Computed values

4H-germanium, ε_[11-20] = -1.6%, uniaxial by Tersoff (force field) → lowest optical phonon at the zone centre (negative if imaginary) 75.57 cm⁻¹
KLi2IrH6 in P-3m1 by HSE06 → calculated smallest direct gap 3.813 eV
BaMg2(BO3)2 in P-1 by r2SCAN → elastic constant (C24) -19.6 GPa, elastic constant (C25) 2.7 GPa, elastic constant (C26) -11.1 GPa, elastic constant (C34) -12.4 GPa, elastic constant (C35) 7.0 GPa, elastic constant (C36) 11.8 GPa
t-zirconium(IV) oxide, Mo atom occupying a Zr lattice site by r2SCAN with HSE06 band edges → zero phonon line (hole capture at charge +1) 2.89 eV, relaxation energy (hole capture at charge +1) 0.96 eV, mean phonon energy (hole capture at charge +1) 73 meV, classical barrier to nonradiative capture (hole capture at charge +1) 0.97 eV, emission peak if radiative (hole capture at charge +1) 1.93 eV, emission width at 300 K (hole capture at charge +1) 0.66 eV